formula	symmetry	case	theory	lowest optical phonon at the zone centre (negative if imaginary) [cm⁻¹]
Cu2Zr	#11	on the lattice of ZrGe2	DFT-HSE06	-45.63